Simulation summary

| Compound | Space group | Method | Longest Ti–neighbour distance in the first coordination sphere [Å] |
|---|---|---|---|
| AlCu2Rh2Ti3 | Pmm2 | r²SCAN | 3.095 |